First-principles data

We ran r2SCAN meta-GGA on Sc₆Si₂Bi (Immm, orthorhombic) and found that its net spin moment is 0.00 Bohr magnetons per atom.

We ran r²SCAN+U on MnTi(PO₄)₂ (P2₁/m, monoclinic) and found that its net spin moment is 0.00 Bohr magnetons per atom.

We ran r²SCAN+U on Ba3ZnMo2O9 (C2) and found that its net spin moment is 0.00 Bohr magnetons per atom.

We ran r2SCAN meta-GGA on La₂Cu₂O₅ (P4₂/m, tetragonal) and found that its net spin moment is 0.00 Bohr magnetons per atom.